DFT results

monoclinic Zr$_{2}$IrCu (#11) by r2SCAN → intensity reflection coefficient at 450 nm 47 %, intensity reflection coefficient at 550 nm 50 %, intensity reflection coefficient at 633 nm 54 %, intensity reflection coefficient at 650 nm 54 %
Ag6AuGe (Amm2) by r2SCAN → intensity reflection coefficient at 450 nm 70 %, intensity reflection coefficient at 550 nm 73 %, intensity reflection coefficient at 633 nm 76 %, intensity reflection coefficient at 650 nm 77 %
rhombohedral Pt$_{2}$AlSn$_{4}$ (#166) by r2SCAN → intensity reflection coefficient at 450 nm 66 %, intensity reflection coefficient at 550 nm 64 %, intensity reflection coefficient at 633 nm 61 %, intensity reflection coefficient at 650 nm 61 %
monoclinic W$_{4}$Mo$_{3}$ (#12) by r2SCAN → intensity reflection coefficient at 450 nm 55 %, intensity reflection coefficient at 550 nm 57 %, intensity reflection coefficient at 633 nm 57 %, intensity reflection coefficient at 650 nm 57 %